Computed values

1. RbCmPo2 in R-3m, No. 166: r²SCAN+rVV10 net magnetisation 0.00 μB per formula unit